| Formula | Symmetry | Theory | Remark | Result | measured |
|---|---|---|---|---|---|
| cubic Nb3 W5 | Im-3m, No. 229 | PBEsol | - | lowest optical phonon at the zone centre (negative if imaginary) 142.8 cm⁻¹; mean linear thermal expansion coefficient at 300 K 4.887 10⁻⁶/K; mean Grüneisen parameter at 300 K 1.633; heat capacity at constant pressure at 300 K 191.20 J/(mol K); entropy at 298.15 K 250.64 J/(mol K) | - |
| low quartz (SiO2) | - | PBEsol | - | lowest optical phonon at the zone centre (negative if imaginary) 121.4 cm⁻¹; mean linear thermal expansion coefficient at 300 K 14.11 10⁻⁶/K; thermal expansion coefficient across the c axis at 300 K 15.47 10⁻⁶/K; thermal expansion coefficient along the c axis at 300 K 11.39 10⁻⁶/K; mean Grüneisen parameter at 300 K 0.665; heat capacity at constant pressure at 300 K 45.60 J/(mol K) | linear thermal expansion coefficient 13.2 10⁻⁶/K (quartz, polycrystal, 293 to 573 K), linear thermal expansion coefficient 13.2 10⁻⁶/K (α-quartz, single crystal, in the basal plane), linear thermal expansion coefficient 7.97 10⁻⁶/K (α-quartz, single crystal, along c), Grüneisen parameter 0.667 (α-quartz, 293 K, from measured expansion, bulk modulus and heat capacity), heat capacity 44.39 J/(mol K) (low quartz (α), 298 K) |
| tetragonal Mn1 Nb10 Re1 | I4/mmm, No. 139 | PBEsol+DMFT | - | electronic heat capacity coefficient γ 29.06 mJ/(mol K²) | - |
| WC-type NbN | - | PBEsol+DMFT | - | electronic heat capacity coefficient γ 0.290 mJ/(mol K²) | NbN (phase not stated): Sommerfeld coefficient 2.6 mJ/(mol K²) (low-temperature specific heat) |
| orthorhombic Cu3 La3 Pd2 | Cmcm, No. 63 | r²SCAN | - | energy above hull 29 meV/atom; cohesive energy 4.44 eV/atom; states at Fermi level 0.63 per eV per atom; unenhanced Sommerfeld coefficient 11.92 mJ/(mol K²); density 7.52 g/cm³ | - |
| rhombohedral Se1 Zn1 | R3m, No. 160 | r²SCAN | - | vibrational entropy (50 K) 9.6 J/(mol K); vibrational entropy (100 K) 26.6 J/(mol K); vibrational entropy (200 K) 54.2 J/(mol K); vibrational entropy (298 K) 72.6 J/(mol K); vibrational entropy (600 K) 106.4 J/(mol K); vibrational entropy (1000 K) 131.8 J/(mol K) | Se1 Zn1 (F-43m): standard entropy 16.8 cal/(mol K) (298 K) |
| melt-quenched amorphous B68C32 (mass density 1.972 g cm⁻³) | - | r2SCAN+rVV10 | a learned potential made the glass | vibrational entropy at 300 K 0.920 k_B per atom; zero-point energy 127 meV/atom | - |
| cubic Ge1 Pt1 Zr1 | F-43m, No. 216 | r2SCAN, harmonic, at constant volume | - | harmonic heat capacity at 298 K by r2SCAN 70.8 J/(mol K) | - |